DFT results

At the DFT (r2SCAN) level, alpha-sodium monouranate shows a rms displacement at 298 K (Na, a) of 0.103 Å, a rms displacement at 298 K (Na, b) of 0.124 Å, a rms displacement at 298 K (Na, c) of 0.116 Å, a rms displacement at 298 K (U, a) of 0.082 Å, a rms displacement at 298 K (U, b) of 0.080 Å and a rms displacement at 298 K (U, c) of 0.053 Å.